Computed values

- Mn1 S4 Si1 in C2/m, no. 12: r²SCAN+rVV10 and HSE06 static εr 15.1
- C5H10ClN3 in P212121: r²SCAN+rVV10 number of electrons in occupied 3p states per Cl atom 5.7, band center ε_3p − E_VBM of occupied Cl states -0.40 eV
- uranium(IV) phosphite (U(HPO3)2) in P-3m1, no. 164: r²SCAN+rVV10 hole effective mass in the ab plane 31 mₑ
- Ga3 S2 Se1 Te3 Tl3 in P1, no. 1: rVV10 average volume per atom 30.2 Å³/atom
- Ba2AcPaAs4 in P2/m: r²SCAN+rVV10 density of states effective mass for electrons 0.59 mₑ, electron effective density of states (Nc) at 300 K 1.2e+19 cm⁻³, splitting between the lowest and second-lowest conduction bands 0.11 eV, hole effective mass mp* 0.44 mₑ, mdh* 0.44 mₑ, valence-band effective DOS at 300 K 7.3e+18 cm⁻³
- Co1 Cs2 I4 in Pnma, no. 62: r²SCAN+U+rVV10 bulk modulus B0 12 GPa
- cubic CuBr(100) covered by cubic VN(100): r²SCAN+rVV10 (remark: this method failed a lab check: work of separation) separation work 0.68 J/m2
- cubic MgSe(100) covered by cubic CdS(100): r²SCAN+rVV10 separation work 0.41 J/m2, shortest nearest-neighbor distance across the interface 2.72 angstrom, interface dipole potential step ΔV 0.38 eV